Calculated properties

Compound & Space group & Case & Functional & Remark & Result \\
\hline
monoclinic Ti$_{2}$AlInN & P2/m & 1/1 superlattice & PET-OMat-S (machine-learned potential) & - & formation enthalpy -0.86 eV/atom \\
monoclinic La$_{3}$Zn$_{8}$Ga$_{3}$ & C2/m & - & DFT (r2SCAN) & - & 5d-projected local density of states at the Fermi level per eV per lanthanum atom 0.76; 4f-projected local density of states at the Fermi level per eV per lanthanum atom 0.094; 3d-projected local density of states at the Fermi level per eV per zinc atom 0.008; 4s-projected local density of states at the Fermi level per eV per gallium atom 0.030; 4p-projected local density of states at the Fermi level per eV per gallium atom 0.28 \\
orthorhombic BeN$_{6}$O$_{14}$ & Fdd2 & - & r2SCAN + SOC & - & hole-band spin splitting 0.00 meV; spin splitting of the conduction band 0.00 meV \\
tetragonal Sr$_{2}$CoAuN & P4/mmm & (100)-oriented surface, SrCoN-terminated, with SrAu beneath and, on the other side, SrAu-terminated, with SrCoN beneath & DFT (r2SCAN) & - & averaged surface energy E$_{surf}$ 0.74 J/m2; directionally averaged mean tensile surface stress f 0.7 N/m \\
La3Ru2 & R-3c & - & DFT (r2SCAN) & - & absolute value of the nuclear quadrupole coupling constant of ruthenium 66.4 MHz; highest zero-field quadrupole resonance frequency of the Ru nuclei 19.9 MHz \\
tetragonal Yb$_{2}$Eu$_{2}$Bi$_{2}$O & I4/mmm & (001) plane strained biaxially by +4.5%, remaining dimensions unchanged & DFT (PBEsol) & doubtful: the average over energy may be far from the value at the Fermi level itself, and can even change the other way & density of states within about 0.2 eV of the Fermi energy 1.382 states/eV per atom \\
tetragonal Ti$_{12}$AgZn$_{3}$ & P4/mmm & Au replacing Zn (Au$_{\mathrm{Zn}}$) (site 2 of 2), 1-in-6 replacement & DFT (r2SCAN) & - & unit-cell parameter a 4.021 angstrom; cell length c 16.17 angstrom; mean distance between the dopant and its 12 nearest neighbours 2.871 angstrom; relative change in volume per atom 0.545 % \\
glassy tantalum lead zirconium oxide (Ta$_{0.54}$Pb$_{0.25}$Zr$_{0.21}$O$_{2.02}$) & - & - & r2SCAN+rVV10 & a learned potential made the glass & density d 7.48 g/cc \\
Fe4Ir3 & C2/m & (11-2) surface & DFT (r2SCAN) & - & work function 4.95 eV \\
Mg2Sn3 & Imma & - & DFT (r2SCAN) & - & hyperbolic bandwidth 0.00 eV; average interband ε₂ between 800 and 2500 nm 44 \\
rhombohedral Cd$_{2}$TeSe & R3m & at 300 kelvin & r2SCAN+rVV10 & - & cubic force at classical thermal amplitudes (% of harmonic) 24; Γ$_{4ph}$ as a percentage of Γ$_{total}$ for heat-carrying phonons 35; coherence contribution to lattice thermal conductivity in percent 2 \\
cubic MnFe$_{3}$C & Pm-3m & - & DFT (r2SCAN) & - & net spin moment 2.31 μB per atom \\
monoclinic InGaZnO$_{4}$ & P2/m & Si–H defect pair (Si$_{\mathrm{Ga}}$–H$_{\mathrm{i}}$), alloy with ordered site occupancy & PBE0 & - & association energy (positive if bound) for Si$_{\mathrm{Ga}}$ (q = +1) + H$_{\mathrm{i}}$ (q = +1) -> (Si$_{\mathrm{Ga}}$-H$_{\mathrm{i}}$) (q = +2) -0.14 eV \\
SrPb2CrCl8 & P2/m & - & r2SCAN+U+rVV10 & - & ΔE$_{hull}$ 85 meV atom⁻¹; ρ$_{calc}$ 3.98 g/cc; formation energy per atom including spin-orbit coupling -1.610 eV/atom \\
NiCu4Zn & C2/m & - & DFT (r2SCAN) & - & mean Bader effective charge Q$_{B}$ of Ni -0.13 e; mean Bader effective charge Q$_{B}$ of Cu -0.03 e; mean Bader effective charge Q$_{B}$ of Zn 0.26 e \\
tetragonal LiThNS & P4/nmm & - & DFT (r2SCAN) & - & hole effective mass m$_{h}$* in the (001) plane 0.77 m_0 \\
tetragonal Cu$_{3}$Pt$_{2}$O$_{5}$ & P4$_{2}$/m & - & r2SCAN+U & - & formation enthalpy -0.74 eV/atom \\
triclinic Cs$_{8}$Cd$_{8}$In$_{7}$TiF$_{48}$ & P-1 & - & DFT (r2SCAN) & - & V/N 17.9 Å3/atom \\
tetragonal ZrPdGa$_{5}$ & P4/mmm & - & DFT (r2SCAN) & - & resistivity–mean free path product along the worst axis 22.5 ×10⁻¹⁶ Ω m² \\
tetragonal Nb$_{2}$Pd & I4/mcm & (100)-oriented surface, d$_{slab}$ = 6.3 Å & DFT (r2SCAN) & - & specific surface energy 2.03 J/m2 \\
CrCo2Rh & I-4m2 & - & DFT (r2SCAN) & - & elastic stiffness constant C$_{11}$ 256 GPa; elastic stiffness constant C$_{12}$ 134 GPa; elastic stiffness constant C$_{13}$ 132 GPa; elastic stiffness constant C$_{33}$ 263 GPa; elastic stiffness constant C$_{44}$ 149 GPa; elastic stiffness constant C$_{66}$ 145 GPa \\
CdS0.75Te0.25 & P63mc & random alloy & hybrid DFT (HSE06) & - & calculated bandgap energy 1.72 eV \\
rhombohedral double perovskite Ba$_{2}$BiTaO$_{6}$ & - & - & r2SCAN+rVV10 & - & V/N 15.7 Å3/atom \\
tetragonal TaRhNiMn & I-4m2 & - & DFT (PBEsol) & - & V/N 13.2 Å3/atom \\
LuCu6O8I & Fm-3m & - & DFT (r2SCAN) & - & plasma energy ħω_p 1.64 eV; rms electron group velocity at E$_{F}$ 2.35 ×10⁵ m/s; ρ$_{0}$ × λ 46.1 ×10⁻¹⁶ Ω m²; spin polarisation of the current 100 % \\
orthorhombic Y$_{4}$PtS$_{3}$ & Cmmm & - & DFT (r2SCAN) & - & resistivity–mean free path product along the worst axis 29.9 ×10⁻¹⁶ Ω m² \\
K2PbSnCl6 & R3 & - & DFT (PBEsol) & without LO-TO splitting & maximum zone-center phonon frequency (no LO-TO splitting) 232 cm⁻¹ \\
orthorhombic Nb$_{6}$Mo$_{5}$Ir & Immm & - & PBEsol+DMFT at 600 K with a fixed double counting & - & proportion of states on the magnetic ions at the poorer edge of the DMFT band gap, defined as 0 if the gap is absent or set by a broad band 0.00 % \\
tetragonal MnPd$_{8}$ & I4/mmm & -1.5% (110) biaxial strain & HLE17 & - & calculated bandgap energy 0.00 eV \\
triclinic CsSrTiBr$_{6}$ & P1 & - & hybrid DFT (HSE06) & - & calculated bandgap energy 2.64 eV \\
monoclinic Ta$_{2}$VTe$_{6}$ & C2/m & - & r2SCAN+rVV10 & - & 5d-projected electron count per Ta site in the occupied bands 4.0; mean energy of the filled tantalum 5d states measured from the Fermi level -2.89 eV; 3d-projected electron count per V site in the occupied bands 3.9; mean energy of the filled vanadium 3d states measured from the Fermi level -1.46 eV; 5s-projected electron count per Te site in the occupied bands 1.8; mean energy of the filled tellurium 5s states measured from the Fermi level -11.39 eV \\
monoclinic C$_{6}$H$_{3}$KN$_{2}$O$_{4}$ & Cc & - & r2SCAN+rVV10 & - & 2p-projected electron count per N site in the occupied bands 3.6; centroid of the occupied N 2p PDOS (E$_{VBM}$ = 0) -3.35 eV; 1s-projected electron count per H site in the occupied bands 0.6; centroid of the occupied H 1s PDOS (E$_{VBM}$ = 0) -6.29 eV \\